Simulation summary

Ru2LaGe2 (I4/mmm, tetragonal), element: Ge; a learned potential, harmonic, on a structure that the potential relaxed and DFT didn't; upper edge divided by lower edge of the lowest-frequency gap in the phonon spectrum computed with a machine-learning force field (1 without a gap) 1; ZPE (MLIP) 32.4 meV atom⁻¹; vibrational entropy at 298 K from a machine-learning potential 163.0 J/(mol K); MLIP-predicted mean germanium phonon frequency 202 1/cm; rms displacement of Ge along one axis at 298 K from a machine-learned potential 0.070 Å
Hf9Re3PtSi (P63/mmc), element: Si; PET-MAD, harmonic, on a structure that the potential relaxed and DFT didn't; upper edge divided by lower edge of the lowest-frequency gap in the phonon spectrum computed with a machine-learning force field (1 without a gap) 1.6; ZPE (MLIP) 25.3 meV atom⁻¹; vibrational entropy at 298 K from a machine-learning potential 536 J/(mol K); MLIP-predicted mean silicon phonon frequency 309 1/cm; force constant averaged over Si atoms (ML potential) 163 N/m; rms displacement of Si along one axis at 0 K from a machine-learned potential 0.0458 Å
PbInSrH (P3m1, trigonal), element: Sr; PET-OMAD, harmonic, on a structure that the potential relaxed and DFT didn't; upper edge divided by lower edge of the lowest-frequency gap in the phonon spectrum computed with a machine-learning force field (1 without a gap) 1.16; ZPE (MLIP) 43.6 meV atom⁻¹; vibrational entropy at 298 K from a machine-learning potential 160.0 J/(mol K); MLIP-predicted mean strontium phonon frequency 76 1/cm; force constant averaged over Sr atoms (ML potential) 35 N/m; rms displacement of Sr along one axis at 0 K from a machine-learned potential 0.0552 Å
InTlSe2 (I-4m2, tetragonal), element: Tl; a learned potential, harmonic, on a structure that the potential relaxed and DFT didn't; upper edge divided by lower edge of the lowest-frequency gap in the phonon spectrum computed with a machine-learning force field (1 without a gap) 1.41; ZPE (MLIP) 19.8 meV atom⁻¹; vibrational entropy at 298 K from a machine-learning potential 191.2 J/(mol K); MLIP-predicted mean thallium phonon frequency 40 1/cm; rms displacement of Tl along one axis at 298 K from a machine-learned potential 0.174 Å
CaSr2 (Pnma, orthorhombic), element: Sr; a learned potential, harmonic, on a structure that the potential relaxed and DFT didn't; upper edge divided by lower edge of the lowest-frequency gap in the phonon spectrum computed with a machine-learning force field (1 without a gap) 1; ZPE (MLIP) 15.7 meV atom⁻¹; vibrational entropy at 298 K from a machine-learning potential 147.6 J/(mol K); MLIP-predicted mean strontium phonon frequency 75 1/cm; rms displacement of Sr along one axis at 298 K from a machine-learned potential 0.160 Å
NaKSe (Pnma, orthorhombic), element: K; a learned potential, harmonic, on a structure that the potential relaxed and DFT didn't; upper edge divided by lower edge of the lowest-frequency gap in the phonon spectrum computed with a machine-learning force field (1 without a gap) 1; ZPE (MLIP) 23.6 meV atom⁻¹; vibrational entropy at 298 K from a machine-learning potential 118.5 J/(mol K); MLIP-predicted mean potassium phonon frequency 111 1/cm; rms displacement of K along one axis at 298 K from a machine-learned potential 0.147 Å
WTaH3 (P4/nmm, tetragonal), element: H; a learned potential, harmonic, on a structure that the potential relaxed and DFT didn't; upper edge divided by lower edge of the lowest-frequency gap in the phonon spectrum computed with a machine-learning force field (1 without a gap) 6.58; ZPE (MLIP) 155.2 meV atom⁻¹; vibrational entropy at 298 K from a machine-learning potential 83.0 J/(mol K); MLIP-predicted mean hydrogen phonon frequency 1311 1/cm; rms displacement of H along one axis at 298 K from a machine-learned potential 0.126 Å
TaTiH4 (I41/amd, tetragonal), element: H; PET-MAD, harmonic, on a structure that the potential relaxed and DFT didn't; upper edge divided by lower edge of the lowest-frequency gap in the phonon spectrum computed with a machine-learning force field (1 without a gap) 4.48; ZPE (MLIP) 165.2 meV atom⁻¹; vibrational entropy at 298 K from a machine-learning potential 75.0 J/(mol K); MLIP-predicted mean hydrogen phonon frequency 1253 1/cm; force constant averaged over H atoms (ML potential) 94 N/m